Computed values

We ran r2SCAN on Mg2AlSbO6 [R3] and found that its volume is 10.0 Å³ per atom.
When ZrCu2Zn3 [P6/mmm] is calculated with r2SCAN, the superconducting gap is 0.10 meV, the London penetration depth is 53 nm, the coherence length is 840 nm, the Sommerfeld coefficient with phonon enhancement is 6.4 mJ/(K² mol of formula units), the states of both spins at Fermi level is 0.30 per eV per atom and the plasma energy is 4.6 eV.